C2 Hf3 S2 Ti1 (P-3m1); PET-OMAD-S (machine-learned potential); unit cell volume: 222.5 Å³; number of formula units Z: 2; volume per atom: 13.91 Å³
orthorhombic Cu2GeSe3; DFT (r2SCAN); unit cell volume (12 atoms): 258.9 Å³